Calculated properties

| Compound | Space group | System | Method | Mean IS (vs. InSb) [mm/s] |
|---|---|---|---|---|
| Eu11Cd6Sb12 | C2/m | 121Sb Mössbauer spectrum | r2SCAN+rVV10 | 0.90 |
| Na2CuSb2 | C2/m, monoclinic | Mössbauer hyperfine parameters of 121Sb | r2SCAN+rVV10 | 0.01 |